{"formula": "BaSn2Te3", "sg": "P-3m1", "case": "+2.4% uniaxial strain along [0001], other dimensions held", "xc": "PBEsol", "energy relative to the unstrained structure [meV/atom]": 3.669, "uniaxial stress (tension positive) [GPa]": 1.503}
{"formula": "AgF", "case": "atomically thin sheet, in-plane ε_xx = ε_yy = +2%", "xc": "r2SCAN", "energy relative to the unstrained structure [meV/atom]": 4.258, "average in-plane stress (tensile positive) [N/m]": 1.569}
{"formula": "Cu2FePd", "sg": "P4mm", "case": "under uniaxial strain of +2% in the [100] direction", "xc": "EAM (force field)", "energy relative to the unstrained structure [meV/atom]": 0.397, "uniaxial stress (tension positive) [GPa]": 0.447}
{"formula": "GeHf2O8Si", "sg": "P-4m2", "case": "under biaxial strain of +0.5% in the (001) plane", "xc": "PET-MAD-S 1.6+D3(BJ) (machine-learned potential)", "energy relative to the unstrained structure [meV/atom]": 0.508, "mean biaxial stress (tension positive) [GPa]": 1.380}
{"formula": "Al2MgO4 spinel", "sg": "Fd-3m", "case": "uniaxial [111] strain of -4.5%, laterally clamped", "xc": "r2SCAN", "energy relative to the unstrained structure [meV/atom]": 26.39, "uniaxial stress (tension positive) [GPa]": -19.93}
{"formula": "AlGa5N6", "sg": "Cmmm", "case": "under biaxial strain of +1% in the (001) plane", "xc": "MACE-MPA-0 (machine-learned potential)", "energy relative to the unstrained structure [meV/atom]": 1.563, "mean biaxial stress (tension positive) [GPa]": 2.577}
{"formula": "pseudobrookite MgO5Ti2", "case": "+1.8% [010]/[100] shear strain", "xc": "rigid-ion Morse (force field)", "energy relative to the unstrained structure [meV/atom]": 0.823, "shear stress σ_s [GPa]": 1.260}
{"formula": "Pb2CdSnSe4", "sg": "R3m", "case": "+0.8% uniaxial strain along [0001]", "xc": "MACE-MPA-0 (machine-learned potential)", "energy relative to the unstrained structure [meV/atom]": 0.224, "uniaxial stress (tension positive) [GPa]": 0.326}
{"formula": "B2 CoFe", "sg": "Pm-3m", "case": "under biaxial strain of +4.5% in the (110) plane", "xc": "EAM (force field)", "energy relative to the unstrained structure [meV/atom]": 42.31, "mean biaxial stress (tension positive) [GPa]": 11.84}
{"formula": "Ag2GeS3", "sg": "Cmc21", "case": "under uniaxial strain of -2.4% in the [010] direction", "xc": "r2SCAN", "energy relative to the unstrained structure [meV/atom]": 1.751, "uniaxial stress (tension positive) [GPa]": -1.012}
{"formula": "CdO", "sg": "I4/m", "case": "+2.4% uniaxial strain along [100]", "xc": "r2SCAN", "energy relative to the unstrained structure [meV/atom]": 1.568, "uniaxial stress (tension positive) [GPa]": 1.195}
{"formula": "cubic S2Ti", "sg": "Fd-3m", "case": "-2.25% biaxial (110) strain at constant perpendicular cell length", "xc": "LDA", "energy relative to the unstrained structure [meV/atom]": 9.252, "mean biaxial stress (tension positive) [GPa]": -3.718}
{"formula": "Hg4STe3", "sg": "P-43m", "case": "+1.5% biaxial strain in the (001) plane, other dimensions held", "xc": "r2SCAN", "energy relative to the unstrained structure [meV/atom]": 3.953, "mean biaxial stress (tension positive) [GPa]": 1.270}
{"formula": "orthorhombic LaO3Sc", "sg": "Pnma", "case": "uniaxial [010] strain of +2.4%, laterally clamped", "xc": "r2SCAN+D3(BJ)-ATM", "energy relative to the unstrained structure [meV/atom]": 6.110, "uniaxial stress (tension positive) [GPa]": 5.929}
{"formula": "BaPd2S4", "sg": "P21/m", "case": "-0.8% biaxial strain in the (001) plane", "xc": "r2SCAN", "energy relative to the unstrained structure [meV/atom]": 0.790, "mean biaxial stress (tension positive) [GPa]": -0.644}
{"formula": "CuGeTm", "sg": "P63mc", "case": "under uniaxial strain of +1.2% in the [11-20] direction", "xc": "SevenNet-0 (machine-learned potential)", "energy relative to the unstrained structure [meV/atom]": 0.776, "uniaxial stress (tension positive) [GPa]": 1.115}